Computed values

Q: What does r2SCAN meta-GGA give for Ca3Pd4Sb4 (Immm)?
A: The elastic stiffness C44 is 31.7 GPa, the elastic stiffness C55 is 30.2 GPa and the elastic stiffness C66 is 41.7 GPa.

Q: What does r2SCAN meta-GGA give for NaMgZnF6 (P42nm)?
A: The per-atom electron population of the occupied Zn(3d) states is 9.7, the centroid of the occupied Zn 3d PDOS (E_F = 0) is -4.37 eV, the per-atom electron population of the occupied F(2p) states is 5.7 and the centroid of the occupied F 2p PDOS (E_F = 0) is -1.80 eV.

Q: What does r2SCAN+rVV10 give for orthorhombic TlAuThTe3 (#63)?
A: The average QTAIM atomic volume of Tl is 30.3 Å3, the average QTAIM atomic volume of Au is 25.7 Å3, the average QTAIM atomic volume of Th is 23.1 Å3 and the average QTAIM atomic volume of Te is 37.7 Å3.

Task: estimate the DFT (PBEsol) result for monoclinic GaSb3P3As (#6).
Answer: mean distance between the antimony site and the 4 closest atoms 2.722 angstrom

Task: estimate the HSE06 hybrid DFT result for triclinic RbTcHCl6 (#1).
Answer: calculated bandgap 2.87 eV

Q: What does r2SCAN with spin–orbit coupling give for electron transport in rhombohedral Al4C3?
A: The peak thermoelectric power factor per relaxation time at room temperature is 20 ×10¹⁰ W/(m K² s), the peak thermoelectric power factor per relaxation time at 600 K is 46 ×10¹⁰ W/(m K² s) and the peak thermoelectric power factor per relaxation time at 900 K is 68 ×10¹⁰ W/(m K² s).

Q: What does r2SCAN meta-GGA give for Y6RhGa2 (P-62m)?
A: The density of states at the Fermi energy is 0.41 per eV per atom.

Q: What does r2SCAN meta-GGA give for orthorhombic NaLiY2F8 (#63)?
A: The average Na Bader charge is 0.91 e, the average Li Bader charge is 0.92 e, the average Y Bader charge is 2.41 e and the average F Bader charge is -0.83 e.

Q: What does r2SCAN meta-GGA give for orthorhombic Ti2TaGe6 (#21)?
A: The unit-cell parameter a is 4.928 angstrom, the unit cell dimension b is 8.521 angstrom and the c is 6.780 angstrom.

Task: estimate the r2SCAN meta-GGA result for tetragonal B2SeS2 (#109) (at a temperature of 300 K).
Answer: Λ_median of heat-carrying phonons 170 nm, v_median of heat-carrying phonons 3.5 km/s and median heat-carrier lifetime 42 ps

Task: estimate the r2SCAN0 result for cubic KY3F10.
Answer: calculated bandgap 10.35 eV

Task: estimate the GW (G0W0 from r2SCAN) result for cubic Rb2MnF6.
Answer: calculated bandgap 7.22 eV

Q: What does HSE06 hybrid DFT give for tetragonal TaMn4Al3 (#123) (remark: doubtful)?
A: The E_f is -0.06 eV per atom.

Task: estimate the r2SCAN+rVV10 result for face-centered cubic Pt(111) deposited on hexagonal Cr2AlC(0001).
Answer: work of interfacial separation 6.13 J m⁻², shortest interfacial contact distance 2.56 angstrom and interfacial contact potential 1.29 eV

Q: What does CHGNet 0.3.0 (machine-learned potential) give for orthorhombic Ca2Co4B4ON (#65) (uniaxially strained by -2.4% along [100])?
A: The wavenumber of the lowest-lying optical phonon at the Brillouin zone centre (negative if imaginary) is -82.47 cm^-1.

Q: What does GAM give for the (010) surface of Cu2GeS2Se (Imm2) (11.2 Å film) (remark: doubtful: it includes the strain energy of another functional's geometry)?
A: The γ_surf is 0.26 J m⁻².